DFT results

| compound | symmetry | system | theory | result |
|---|---|---|---|---|
| CsCaPdF<sub>6</sub> | Imma, #74 | - | r²SCAN | energy above hull (E<sub>hull</sub>) 53 meV/atom; cohesive energy 4.13 eV atom⁻¹; ρ 4.21 g/cc |
| FeBr<sub>3</sub> | R-3, #148 | pressurized to 1 GPa | r2SCAN+rVV10 | atomic volume 26 Å³ per atom |